First-principles data

1. kamiokite (Fe2Mo3O8): r²SCAN unit cell volume (Z = 2) 287.0 Å³, volume per atom 11.04 Å³